Calculated properties

Formula  Space group  Theory  Result
Mg3CdS4  Pmmm  r2SCAN+rVV10  volume of the unit cell 145.7 Å³; number of formula units Z 1
Y3ZnCu2  P4/mmm, No. 123  optB88-vdW  cell volume V 127.8 Å³; number of atoms in the cell 6; volume per atom 21.31 Å³
Pt5Pd3Si8  Pm, No. 6  PET-OMAD-S (machine-learned potential)  unit cell volume 236.0 Å³; number of formula units Z 1; volume per atom 14.75 Å³
Cd4AgGaO6  P2/m, No. 10  MACE-MPA-0 (machine-learned potential)  cell volume V (Z = 1) 157.4 Å³
Ga8NP7  P-4m2, No. 115  DFT (r2SCAN)  cell volume V 302.9 Å³; number of atoms in the cell 16
YNi2B2C  I4/mmm  DFT-PBEsol  conventional cell volume 126.6 Å³; number of atoms in the cell 12
NiPt2In6  I4/mmm, No. 139  DFT (r2SCAN)  unit cell volume 380.5 Å³; number of formula units Z 2; volume per atom 21.14 Å³
In2SSe2  Cm, No. 8  PET-OMAD-S (machine-learned potential)  cell volume 276.3 Å³; number of formula units Z 2
rock-salt PbSe  Fm-3m  PET-OMat-S (machine-learned potential)  cell volume V 240.3 Å³; number of formula units Z 4
BaTiN2  P4/nmm, No. 129  PET-OMAD-S (machine-learned potential)  conventional cell volume (8 atoms) 125.0 Å³
MgLaPt2Al2  P-3m1, No. 164  DFT (r2SCAN)  conventional cell volume (6 atoms) 118.8 Å³
BeCd2O3  Imm2, No. 44  vdW-DF3-opt2  conventional cell volume (Z = 2) 150.3 Å³
TaAg8  I4/mmm, No. 139  PET-OMat-S (machine-learned potential)  volume of the unit cell (Z = 2) 320.9 Å³
NbMn4Co  F-43m, No. 216  PET-OMat-S (machine-learned potential)  conventional cell volume (Z = 4) 290.5 Å³
Ti3NiC  Cmcm, No. 63  DFT (r2SCAN)  unit cell volume (20 atoms) 263.2 Å³
Hf2Te  P-3m1, No. 164  r2SCAN+D4  volume of the conventional unit cell (Z = 1) 70.71 Å³; volume per atom 23.57 Å³